BaTmFe4O7 in P2_1 by r²SCAN+U (remark: 4f levels left out) => energy above the convex hull 36 meV per atom, density 5.99 g/cm^3, total magnetization excluding 4f moments 1 μB per formula unit
Ni(C2H8N2)(C2O4) in C2/m by r²SCAN+rVV10 => maximum phonon frequency 3485 cm⁻¹, zone-center wavenumber νLO of the highest longitudinal mode 3485 cm⁻¹, centroid of the phonon DOS 1118 cm⁻¹, TD derived from the average phonon frequency 2145 K, maximum phonon gap 1338 cm⁻¹, energy of zero-point lattice vibrations 207.9 meV per atom